GGA-PBEsol gives LaAg2Al2 [Fmmm] a unit cell volume of 418.9 Å³ and a number of atoms in the cell of 20.

HSE predicts that PbZrO3 [R-3c] has a volume of the conventional unit cell (hexagonal axes) of 422.1 Å³, a number of formula units Z of 6 and a volume per atom of 14.07 Å³.